DFT results

r²SCAN+rVV10 run on CsEuPSe4 in P21/m finished: average Bader volume per Cs atom = 38.7 Å³, average Bader volume per Eu atom = 20.8 Å³, average Bader volume per P atom = 14.3 Å³, average Bader volume per Se atom = 35.2 Å³
r²SCAN+U run on Ba2NbWO6 in Fm-3m finished: average Bader volume per Ba atom = 21.4 Å³, average Bader volume per Nb atom = 9.0 Å³, average Bader volume per W atom = 12.2 Å³, average Bader volume per O atom = 12.5 Å³
r2SCAN run on Ti2Mn2C3 in C2/m finished: average Bader volume per Ti atom = 8.6 Å³, average Bader volume per Mn atom = 11.3 Å³, average Bader volume per C atom = 11.4 Å³
r2SCAN run on Sr2Ni5Si4 in C2/m finished: average Bader volume per Sr atom = 19.1 Å³, average Bader volume per Ni atom = 14.6 Å³, average Bader volume per Si atom = 18.4 Å³
r2SCAN run on WRh2Pd4 in C2/m finished: average Bader volume per W atom = 13.3 Å³, average Bader volume per Rh atom = 14.7 Å³, average Bader volume per Pd atom = 14.8 Å³
r2SCAN run on HfMnAl5 in P4/mmm finished: average Bader volume per Hf atom = 16.4 Å³, average Bader volume per Mn atom = 25.1 Å³, average Bader volume per Al atom = 14.9 Å³
r2SCAN run on Ba6Ag2AuO in P21/c finished: average Bader volume per Ba atom = 35.3 Å³, average Bader volume per Ag atom = 51.1 Å³, average Bader volume per Au atom = 43.2 Å³, average Bader volume per O atom = 18.6 Å³
r²SCAN+rVV10 run on Ge3AsP2 in C2/m finished: average Bader volume per Ge atom = 18.2 Å³, average Bader volume per As atom = 27.0 Å³, average Bader volume per P atom = 25.9 Å³
r2SCAN run on Mg5Ga2Sn2 in Cmce finished: average Bader volume per Mg atom = 7.6 Å³, average Bader volume per Ga atom = 37.1 Å³, average Bader volume per Sn atom = 42.5 Å³
r2SCAN run on Sr7CaPt2O12 in R32 finished: average Bader volume per Sr atom = 16.4 Å³, average Bader volume per Ca atom = 11.9 Å³, average Bader volume per Pt atom = 12.2 Å³, average Bader volume per O atom = 14.1 Å³
r2SCAN run on Zr3Cu4P2 in P-62m finished: average Bader volume per Zr atom = 13.9 Å³, average Bader volume per Cu atom = 13.6 Å³, average Bader volume per P atom = 19.0 Å³
r2SCAN run on Y6Pt2Al in Immm finished: average Bader volume per Y atom = 21.2 Å³, average Bader volume per Pt atom = 34.1 Å³, average Bader volume per Al atom = 42.0 Å³
r2SCAN run on Ba6Rh2PdAg in R3 finished: average Bader volume per Ba atom = 35.6 Å³, average Bader volume per Rh atom = 43.2 Å³, average Bader volume per Pd atom = 44.8 Å³, average Bader volume per Ag atom = 49.7 Å³
r²SCAN+U run on K2TiF5 in Pnma finished: average Bader volume per K atom = 18.7 Å³, average Bader volume per Ti atom = 8.1 Å³, average Bader volume per F atom = 15.2 Å³
r²SCAN+rVV10 run on KLiAgI3 in P21/m finished: average Bader volume per K atom = 22.3 Å³, average Bader volume per Li atom = 4.1 Å³, average Bader volume per Ag atom = 21.6 Å³, average Bader volume per I atom = 50.2 Å³
r²SCAN+rVV10 run on RaSnS3 in Pnma finished: average Bader volume per Ra atom = 28.5 Å³, average Bader volume per Sn atom = 15.2 Å³, average Bader volume per S atom = 28.1 Å³